Crystal; Space group; Theory; Remark; Total spin moment [μB per formula unit]
L12 FeNi3; -; r2SCAN; -; 5.26
rhombohedral Na2Ca2I3Br3; R3, No. 146; r2SCAN; -; 0.00
orthorhombic CsReO4 (caesium perrhenate); Pnma, No. 62; r2SCAN; -; 0.00
orthorhombic CsTl3Bi2; Cmmm, No. 65; r2SCAN+rVV10; -; 0.00
HoAgS2; I41/amd; r2SCAN; another spin order may be lower; 3.98
orthorhombic MgMn2Pd3; Cmme, No. 67; r2SCAN; -; 0.00
VAsO5; P212121; r2SCAN+U; -; 0.00
monoclinic Li2Sr2UTe5; C2/m, No. 12; r2SCAN+rVV10; -; 0.00
orthorhombic Ti3VC4; Cmmm, No. 65; r2SCAN; -; 0.00
monoclinic UTa4C5; C2/m, No. 12; r2SCAN; -; 0.00
tetragonal Cu2ZnMnTe4; I-42m, No. 121; r2SCAN; -; 3.14
trigonal BiHg3I3; P31m, No. 157; r2SCAN+rVV10; -; 0.00
orthorhombic Ta2ReB2; Pmmn, No. 59; PBEsol; -; 0.00
tetragonal CeCuOTe; P4/nmm, No. 129; optPBE-vdW; another spin order may be lower; 1.0
rhombohedral K2LaBiTe4; R-3m, No. 166; HSE06+D3; -; 0.00
orthorhombic MgAu2S2; C222, No. 21; r2SCAN+rVV10; -; 0.00